Simulation summary

At the DFT (r2SCAN) level, AgPd3Sc4 (P4/mmm) shows a C_abs/V of a small sphere in water (400–700 nm) of 31 μm²/μm³ and a C_abs/V of a small sphere in water (700–1350 nm) of 6.6 μm²/μm³.